First-principles data

* Li6Rh4Pt8Ge3Si3 (space group C2/m): r²SCAN conventional cell volume 624.0 Å³, number of formula units Z 2
* In2Al3Sb2As3 (space group R3m): GGA-PBEsol conventional cell volume (hexagonal axes, 30 atoms) 820.0 Å³
* InAlSb2 (space group Ima2): GGA-PBEsol conventional cell volume 1019 Å³, number of formula units Z 8
* GeSiO4 (space group I-4): rigid-ion Morse (force field) (remark: doubtful) conventional cell volume 226.3 Å³, number of formula units Z 2
* HfZr2WI12 (space group R-3m): GGA-PBEsol conventional cell volume (hexagonal axes, 48 atoms) 2118 Å³
* La3Sn (space group Pm-3m): GGA-PBEsol conventional cell volume (Z = 1) 120.9 Å³
* TaNb2VSe8 (space group R3m): r²SCAN+rVV10 conventional cell volume (hexagonal axes) 790.2 Å³, number of atoms in the cell 36, volume per atom 21.95 Å³
* Ruddlesden–Popper Sr3V2O7 (space group I4/mmm): r²SCAN conventional cell volume (24 atoms) 297.1 Å³
* GaAl2NAs2 (space group P3m1): PET-MAD-S 1.6 (machine-learned potential) conventional cell volume (Z = 1) 110.7 Å³
* Sn2SeTe (space group R-3m): GGA-PBE conventional cell volume (hexagonal axes) 368.1 Å³, number of formula units Z 3
* Al5P2As2Sb (space group R3m): GGA-PBEsol conventional cell volume (hexagonal axes) 689.9 Å³, number of formula units Z 3, volume per atom 23.00 Å³
* Zn2TeS (space group P-4m2): PET-OMAD-S (machine-learned potential) conventional cell volume 93.49 Å³, number of formula units Z 1, volume per atom 23.37 Å³
* BiVF6 (space group R-3): r²SCAN (remark: doubtful: two programs disagree under PBEsol) conventional cell volume (hexagonal axes) 358.3 Å³, number of formula units Z 3, volume per atom 14.93 Å³
* zinc-blende GaN (space group F-43m): PET-OMAD-S+D3(BJ) (machine-learned potential) conventional cell volume 89.50 Å³, number of formula units Z 4
* KLa2NbO6 (space group C2/m): Hartree-Fock conventional cell volume 659.2 Å³, number of atoms in the cell 40, volume per atom 16.48 Å³
* zinc-blende cadmium selenide (space group F-43m): GGA-PBE conventional cell volume (8 atoms) 236.9 Å³, volume per atom 29.61 Å³